- orthorhombic Mn<sub>5</sub>Ga in Cmmm: r2SCAN meta-GGA resistivity–mean free path product along the worst axis 27.4 ×10⁻¹⁶ Ω m²
- hexagonal La<sub>3</sub>Mg<sub>2</sub>Pt<sub>3</sub> in P6<sub>3</sub>/mcm: r2SCAN meta-GGA resistivity–mean free path product along the worst axis 26.7 ×10⁻¹⁶ Ω m²
- trigonal Nb<sub>10</sub>Ge<sub>6</sub>C in P-31m: r2SCAN meta-GGA resistivity–mean free path product along the worst axis 17.3 ×10⁻¹⁶ Ω m²
- Zr3NiBi in P21/m: r2SCAN meta-GGA resistivity–mean free path product along the worst axis 46.4 ×10⁻¹⁶ Ω m²
- tetragonal Sc<sub>2</sub>IrZn in P4/mmm: r2SCAN meta-GGA resistivity–mean free path product along the worst axis 15.8 ×10⁻¹⁶ Ω m²
- rhombohedral Sc<sub>4</sub>RhPt<sub>2</sub>Ag in R-3m: r2SCAN meta-GGA resistivity–mean free path product along the worst axis 13.7 ×10⁻¹⁶ Ω m²
- ZrNbCo in Fmmm: r2SCAN meta-GGA resistivity–mean free path product along the worst axis 16.2 ×10⁻¹⁶ Ω m²
- orthorhombic ScRuPdAl in Pmmm: r2SCAN meta-GGA resistivity–mean free path product along the worst axis 37.4 ×10⁻¹⁶ Ω m²
- monoclinic CaMg<sub>3</sub>Al<sub>2</sub> in C2/m: r2SCAN meta-GGA resistivity–mean free path product along the worst axis 28.6 ×10⁻¹⁶ Ω m²
- monoclinic Au<sub>3</sub>Sn<sub>2</sub>Sb<sub>2</sub> in C2/m: r2SCAN+rVV10 resistivity–mean free path product along the worst axis 19.3 ×10⁻¹⁶ Ω m²
- orthorhombic La<sub>3</sub>InSn<sub>6</sub> in Cmmm: r2SCAN meta-GGA resistivity–mean free path product along the worst axis 29.8 ×10⁻¹⁶ Ω m²
- tetragonal HfTa<sub>4</sub>Ir<sub>5</sub> in P4/mmm: r2SCAN meta-GGA resistivity–mean free path product along the worst axis 9.37 ×10⁻¹⁶ Ω m²
- rhombohedral Hf<sub>2</sub>ZnC in R3m: r2SCAN meta-GGA resistivity–mean free path product along the worst axis 24.2 ×10⁻¹⁶ Ω m²
- monoclinic ordered Ga<sub>0.7</sub>Al<sub>0.3</sub> in C2/m: r2SCAN meta-GGA resistivity–mean free path product along the worst axis 7.22 ×10⁻¹⁶ Ω m²
- tetragonal ZrNiAl<sub>5</sub> in P4/mmm: r2SCAN meta-GGA resistivity–mean free path product along the worst axis 30.0 ×10⁻¹⁶ Ω m²
- tetragonal HgGeSb<sub>2</sub> in I-42d: r2SCAN+rVV10 resistivity–mean free path product along the worst axis 924 ×10⁻¹⁶ Ω m²